Simulation summary

Fe5SiB2 (I4/mcm) was studied in r²SCAN, where its zero-point lattice expansion ΔV/V equals 0.66 % of volume, its V(300 K) equals 9.98 A^3/atom, its crystal density (300 K) equals 6.84 g/cc, its static-lattice bulk modulus equals 204 GPa, its bulk modulus at 0 K equals 199 GPa and its bulk modulus at 300 K equals 197 GPa. Y3Al2 (P42/mnm) was studied in r²SCAN, where its zero-point lattice expansion ΔV/V equals 0.42 % of volume, its V(300 K) equals 26.36 A^3/atom, its crystal density (300 K) equals 4.04 g/cc, its static-lattice bulk modulus equals 61 GPa, its bulk modulus at 0 K equals 60 GPa and its bulk modulus at 300 K equals 59 GPa. As measured, Y3Al2 (phase not stated) has a density of 4.101 g/cm³ (X-ray density). skutterudite BaRu4Sb12 was studied in r²SCAN, where its zero-point lattice expansion ΔV/V equals 0.30 % of volume, its V(300 K) equals 24.47 A^3/atom, its crystal density (300 K) equals 7.99 g/cc, its static-lattice bulk modulus equals 99 GPa, its bulk modulus at 0 K equals 98 GPa and its bulk modulus at 300 K equals 95 GPa.